Calculations on CaMgNiF6 (space group P-31c) with r²SCAN+U yield an isochoric heat capacity (50 K) of 26.1 J/(mol K), an isochoric heat capacity (100 K) of 81.0 J/(mol K), an isochoric heat capacity (200 K) of 156.6 J/(mol K), an isochoric heat capacity (298 K) of 188.1 J/(mol K), an isochoric heat capacity (600 K) of 214.2 J/(mol K) and an isochoric heat capacity (1000 K) of 220.5 J/(mol K).
Calculations on LaCu3Al2 (space group Cmcm) with r2SCAN meta-GGA yield an energy above hull of 19 meV/atom, a cohesive energy of 4.18 eV/atom, a states at Fermi level of 0.43 per eV per atom, an unenhanced Sommerfeld coefficient of 6.12 mJ/(mol K²) and a density of 6.10 g/cm³.